formula, symmetry, functional, remark, result
CrB4, #71, SOGGA11, -, cell volume (Z = 2) 76.05 Å³
Ti6In2O, #225, r2SCAN, -, unit cell volume (36 atoms) 580.1 Å³
Cs2RuO2Cl4, #139, HSE06, -, cell volume V (18 atoms) 553.1 Å³
PtZn2Al, P63/mmc, r2SCAN, -, conventional cell volume (8 atoms) 123.6 Å³
Ca4TeS3, #221, HSE06, -, volume of the conventional unit cell 205.2 Å³; number of formula units Z 1; volume per atom 25.65 Å³
3R-TaS2, -, vdW-DF-cx, -, "unit cell volume (hexagonal axes, 9 atoms) 170.9 Å³; volume per atom 18.99 Å³"
2H-BaNiO3, -, r2SCAN, -, unit cell volume (10 atoms) 132.1 Å³
galena (PbS), #225, PW91, -, cell volume V (8 atoms) 215.2 Å³
Ge-I, -, r2SCAN, -, unit cell volume (8 atoms) 182.8 Å³; volume per atom 22.85 Å³
CrP2, #187, SevenNet-l3i5 (machine-learned potential), -, volume of the conventional unit cell 41.45 Å³; number of formula units Z 1; volume per atom 13.82 Å³
HgAs2, #194, optB86b-vdW, -, unit cell volume (6 atoms) 157.6 Å³
Lu2ZnIn, P4/mmm, r2SCAN, -, volume of the unit cell 90.33 Å³; number of formula units Z 1
AgZnSb, #39, r2SCAN, -, unit-cell volume (12 atoms) 277.9 Å³
Ca2As2O7, #62, r2SCAN, -, unit-cell volume 628.3 Å³; number of atoms in the cell 44
AlB2N3, #186, r2SCAN, -, volume of the conventional unit cell 88.92 Å³; number of formula units Z 2
HfZnAs2, #156, r2SCAN+rVV10, -, cell volume (4 atoms) 84.96 Å³
Hg2SiF5, #8, r2SCAN+rVV10, -, cell volume (Z = 2) 277.4 Å³
HgF2, #136, HSE06, -, unit-cell volume 101.1 Å³; number of formula units Z 2; volume per atom 16.84 Å³
Ti2RuIr, P4/mmm, r2SCAN, -, conventional cell volume 58.52 Å³; number of atoms in the cell 4
Ca7Tl3O2, #65, vdW-DF-cx, -, volume of the conventional unit cell (Z = 2) 549.8 Å³
Fr3InS3, #12, r2SCAN+rVV10, -, conventional cell volume 1070 Å³; number of formula units Z 4
ScPd5Sb, #123, r2SCAN, -, volume of the conventional unit cell 120.0 Å³; number of formula units Z 1
LiGaSe2, #33, HSE06, -, unit-cell volume (16 atoms) 375.8 Å³
ZnFeI2F2, #98, r2SCAN+U, -, conventional cell volume (24 atoms) 517.7 Å³
Eu4OBr6, #186, PBE+U, -, volume of the conventional unit cell 655.2 Å³; number of atoms in the cell 22; volume per atom 29.78 Å³
Ga2Cu, #123, PBE, -, unit-cell volume (3 atoms) 51.48 Å³
NaCdBr3, #148, r2SCAN+rVV10, -, "unit cell volume (hexagonal axes, Z = 6) 852.9 Å³"
Bi6TeSe5, #156, PBE+D3(BJ), -, volume of the unit cell (Z = 1) 358.1 Å³; volume per atom 29.84 Å³
Li2TaNbS6, #146, PBE, -, unit cell volume (hexagonal axes) 585.5 Å³; number of formula units Z 3; volume per atom 19.52 Å³
Sr2CuP2O8, #12, r2SCAN, not the ground state, cell volume V 369.6 Å³; number of formula units Z 2
NaMoO3, #62, r2SCAN, -, cell volume V (20 atoms) 226.6 Å³
ordered PbS0.75Se0.25, #65, LDA, -, unit cell volume 401.7 Å³; number of atoms in the cell 16; volume per atom 25.11 Å³